Calculated properties

Ca3Ni2O7 (space group Cmc21, no. 36) by r²SCAN+U → bulk modulus 127 GPa
Ba3GeO (space group I4/mcm, no. 140), (101)-oriented surface, outermost layer a half-occupied layer of BaGe, subsurface Ba, from the bulk band edges by r²SCAN+rVV10 → surface electron affinity 1.98 eV
CeSi2 (space group I41/amd, no. 141), (110)-oriented surface, 5.7 Å thick by DFT-HSE06 → density of states within about 0.2 eV of the Fermi level 0.585 states/eV per atom
SrCaZnSb2 (space group Cmc21, no. 36), temp. 600 K by r²SCAN+rVV10 → frequency below which heat is carried (50%) 43 cm-1, frequency below which heat is carried (90%) 133 cm-1
La2MgWO6 (space group P-1, no. 2) by r²SCAN+U shifted to the HSE06 gap → calculated onset above band gap 0.25 eV, onset of direct absorption at 10 per μm 3.00 eV, direct absorption at 589 nm 0.027 per μm, efficiency of an ideal solar cell 0.5 μm thick by direct absorption 12.4 %
InV2O5 (space group Cmcm, no. 63) by DFT-r2SCAN → volume 12.1 Å³ per atom
ScCu3Ge2 (space group C2/m) by DFT-r2SCAN → colour CIELAB (L*) 78, colour CIELAB (a*) 1, colour CIELAB (b*) 1, colour CIELAB (C*) 2
CuGa3As2Te2 (space group P-4m2), Te vacancy by DD-RSH-CAM (remark: further charges may be stable) → transition level above valence band (0/-2) 0.62 eV, transition level below conduction band (0/-2) 0.52 eV